Computed values

C1 Ga1 W2 in P6_3/mmc by r2SCAN meta-GGA => conventional cell volume 105.9 Å³, number of atoms in the cell 8
BaSr2Sn3O9 in P4/mmm by r2SCAN meta-GGA => unit cell volume (15 atoms) 205.2 Å³, volume per atom 13.68 Å³
Sc4CSe2S in I-4m2 by PET-OMat-S (machine-learned potential) => cell volume V 290.8 Å³, number of atoms in the cell 16
Cd3 S2 Se4 Zn3 in P3m1 by rev-vdW-DF2 => cell volume V (Z = 1) 302.0 Å³